{"compound": "La3ZnAlS7", "space_group": "P63", "system": "In on Zn's site, in the growth that favours it most", "method": "r2SCAN with HSE06 band edges", "remark": "further charges may be stable", "defect formation energy E^f for a mid-gap Fermi level [eV]": 0.54}
{"compound": "MgP4", "space_group": "P2_1/c, monoclinic", "system": "Se_P, lattice site 4e (0.25, 0.21, 0.75), growth environment where the defect forms most readily", "method": "r2SCAN with HSE06 band edges", "defect formation energy E^f for a mid-gap Fermi level [eV]": 1.14}